AlAg in P$\bar{3}$m1 by LDA => volume of the unit cell (4 atoms) 63.29 Å³
GeSiC$_2$ in P$\bar{4}$m2 by PBEsol => cell volume 44.37 Å³, number of formula units Z 1
CdMgBaGe$_2$ in F222 by HISS => cell volume V 491.6 Å³, number of atoms in the cell 20, volume per atom 24.58 Å³
Al$_2$Pt$_2$Lu in I4/mmm by r2SCAN => unit cell volume 179.4 Å³, number of formula units Z 2
Ag$_3$Ni$_{12}$Co in P4/mmm by PBEsol => unit-cell volume (16 atoms) 184.5 Å³, volume per atom 11.53 Å³
WNbSi$_4$ in Cmmm by r2SCAN => volume of the unit cell 167.8 Å³, number of atoms in the cell 12, volume per atom 13.98 Å³
Os$_7$Zr$_4$Ge$_6$ in Im$\bar{3}$m by r2SCAN => unit cell volume 544.7 Å³, number of atoms in the cell 34
Sr3CaSn2O8 in Pm by PBEsol => cell volume 199.0 Å³, number of formula units Z 1, volume per atom 14.22 Å³
TiZrCN in P4/mmm by optB88-vdW => volume of the unit cell 45.58 Å³, number of formula units Z 1
Pb$_2$SeTe in P3m1 by PBE+rVV10L => unit-cell volume 160.0 Å³, number of formula units Z 1, volume per atom 39.99 Å³
MoMnO$_6$ in Pc by r2SCAN => volume of the conventional unit cell 188.5 Å³, number of atoms in the cell 16
wurtzite InN in P63mc by PBEsol+D3(BJ) => cell volume (Z = 2) 60.49 Å³
TiTa$_2$SiC$_4$ in P3m1 by PET-MAD-S 1.6 (machine-learned potential) => unit cell volume 103.1 Å³, number of formula units Z 1, volume per atom 12.89 Å³
Zr3Ru in Pm-3n by r2SCAN => unit cell volume (Z = 2) 158.6 Å³, volume per atom 19.83 Å³
ordered InSe$_{0.5}$S$_{0.5}$ in P$\bar{6}$m2 by PBE+D3(BJ) => cell volume 221.6 Å³, number of atoms in the cell 8, volume per atom 27.70 Å³
Hf$_3$CaSr$_2$O$_9$ in Pm by r2SCAN => cell volume V (60 atoms) 800.7 Å³, volume per atom 13.35 Å³